Computed values

DFT (PBEsol) run on Hf₂Zr₃N₄ (space group No. 164) finished: unit cell volume = 116.3 Å³, number of formula units Z = 1
DFT (r2SCAN) run on Y2Lu2S5O (space group C2) finished: unit cell volume = 447.9 Å³, number of atoms in the cell = 20